Simulation summary

## BrH₂PrS₂ [P2₁/m]
a thermal average over PBEsol's bands (fitted to HSE06's) results
electron conductivity effective mass (HSE06): 0.700 m_e